{"formula": "Mn3Co2RuAs3", "sg": "Amm2", "xc": "r2SCAN meta-GGA", "elastic constant (C44) [GPa]": 72.5, "elastic constant (C55) [GPa]": 53.1, "elastic constant (C66) [GPa]": 54.0}
{"formula": "FrCuF3", "sg": "I4/mcm", "xc": "HSE06 hybrid DFT", "sizes of the largest moments within atomic spheres (Cu) [μB]": 0.79}